Calculated properties

According to r2SCAN meta-GGA, Ti$_{3}$Mn [Immm] has a unit cell volume of 121.2 Å³ and a number of atoms in the cell of 8.

According to r2SCAN+rVV10, Mg$_{9}$Bi$_{8}$ [R-3m] has a unit cell volume (hexagonal axes, 51 atoms) of 1445 Å³.

At the DFT (PBEsol) level, Ca$_{4}$GeTe$_{5}$ [I4/mmm] shows a conventional cell volume of 603.1 Å³, a number of atoms in the cell of 20 and a volume per atom of 30.16 Å³.

At the SevenNet-l3i5 (machine-learned potential) level, MnFe$_{2}$Ge [Fm-3m] shows a unit cell volume of 185.1 Å³, a number of formula units Z of 4 and a volume per atom of 11.57 Å³.

According to r2SCAN+rVV10, NiSb$_{2}$Se$_{4}$ [C2/m] has a conventional cell volume (28 atoms) of 693.8 Å³.

According to PBE0, C15 ZrCr$_{2}$ [Fd-3m] has a unit cell volume (Z = 8) of 432.7 Å³ and a volume per atom of 18.03 Å³.

At the HSE06 hybrid DFT level, Co$_{5}$Si [Amm2] (remark: doubtful: this method may have relaxed the cell to another structure than the given one) shows a unit cell volume (Z = 2) of 137.0 Å³.

According to HSE12s, SiSn [Iba2] has a unit-cell volume of 390.0 Å³, a number of formula units Z of 8 and a volume per atom of 24.37 Å³.

According to rVV10, Tb3Fe5O12 [Ia-3d] has a unit cell volume of 1946 Å³, a number of formula units Z of 8 and a volume per atom of 12.16 Å³.

According to PBE+D3, Mg$_{3}$P$_{2}$ [Pn-3m] has a unit cell volume (10 atoms) of 210.4 Å³ and a volume per atom of 21.04 Å³.

According to r2SCAN+rVV10, Pa$_{5}$Sb$_{4}$ [P6$_{3}$/mcm] has a volume of the conventional unit cell of 459.2 Å³ and a number of atoms in the cell of 18.

At the PET-OMat-S (machine-learned potential) level, hexagonal Pd$_{2}$Si shows a cell volume V of 129.7 Å³ and a number of atoms in the cell of 9.

At the r2SCAN+rVV10 level, NaSn$_{4}$(PO$_{4}$)$_{3}$ [R3c] shows a unit cell volume (hexagonal axes) of 1855 Å³ and a number of atoms in the cell of 120.

According to r2SCAN meta-GGA, Ta$_{3}$Os$_{2}$ [I4/mmm] has a conventional cell volume of 164.4 Å³ and a number of atoms in the cell of 10.

At the r2SCAN meta-GGA level, TiAuAl [P6$_{3}$/mmc] shows a unit cell volume of 98.22 Å³ and a number of atoms in the cell of 6.

According to PET-OMat-S (machine-learned potential), BaCaCuGa [R3m] has a cell volume (hexagonal axes) of 389.5 Å³ and a number of formula units Z of 3.